compound; symmetry; theory; result
ZnFeLa4; C2/c; DFT (r2SCAN); "unit cell volume 716.4 Å³; number of atoms in the cell 24"
stannite SnCdCu2Se4; I-42m; DFT (PBEsol); unit cell volume (Z = 2) 384.8 Å³
Ga4Pd3RhSr2; P-4m2; DFT (r2SCAN); unit cell volume (Z = 1) 195.8 Å³
ScLuAs2O8; I-4; DFT (PBEsol); "unit cell volume 256.3 Å³; number of formula units Z 2"
pyrochlore Nb2Hg2O7; -; DFT (r2SCAN); unit cell volume (88 atoms) 1152 Å³
Ca2Cs5As3; I4/mmm; DFT (PBE); "unit cell volume (20 atoms) 804.8 Å³; volume per atom 40.24 Å³"
Bi8Ag3S13; C2/m; r2SCAN+rVV10; "unit cell volume 1153 Å³; number of formula units Z 2"
NiCs2O3; Cmcm; r2SCAN+U; "unit cell volume 533.8 Å³; number of atoms in the cell 24; volume per atom 22.24 Å³"
RbInS2; I4/mcm; DFT (PBEsol); unit cell volume (Z = 4) 425.1 Å³
YbCaCs2As2; P-4m2; r2SCAN+rVV10; "unit cell volume 215.2 Å³; number of formula units Z 1"
Zn5S2Te3; R3m; DFT (r2SCAN); "unit cell volume (hexagonal axes) 746.1 Å³; number of formula units Z 3; volume per atom 24.87 Å³"
AuLaBa; P63mc; r2SCAN+rVV10; unit cell volume (6 atoms) 243.8 Å³
CoZrAs; Pnma; DFT (r2SCAN); unit cell volume (12 atoms) 180.8 Å³
Li3Ti4Ni4In3Sn; R3m; r2SCAN+rVV10; "unit cell volume (hexagonal axes, Z = 3) 663.8 Å³; volume per atom 14.75 Å³"
HgZnSSe; P3m1; DFT (PBE); "unit cell volume (4 atoms) 99.72 Å³; volume per atom 24.93 Å³"
ZrLaAs; P4/nmm; DFT (PBE); "unit cell volume (Z = 2) 150.2 Å³; volume per atom 25.03 Å³"
Ta4AuC2S; P-6m2; DFT (r2SCAN); "unit cell volume (8 atoms) 113.3 Å³; volume per atom 14.16 Å³"
Ba2O2Te; C2/m; DFT (PBEsol); "unit cell volume (10 atoms) 250.9 Å³; volume per atom 25.09 Å³"
Cs2H2FI3; Fmm2; DFT (PBEsol); "unit cell volume (Z = 4) 1216 Å³; volume per atom 38.00 Å³"
zinc-blende SiGe; F-43m; WC; "unit cell volume 171.5 Å³; number of atoms in the cell 8"
cubic Li2S; -; DFT (r2SCAN); unit cell volume (12 atoms) 184.8 Å³
Ga2Cu2PtCoZr2; P-4m2; HISS; "unit cell volume 119.3 Å³; number of atoms in the cell 8; volume per atom 14.91 Å³"
Cd6Be2Se5Te3; P3m1; DFT (r2SCAN); "unit cell volume 450.1 Å³; number of formula units Z 1"
CdNaKTe2; I-4m2; SCAN+rVV10; "unit cell volume (10 atoms) 329.4 Å³; volume per atom 32.94 Å³"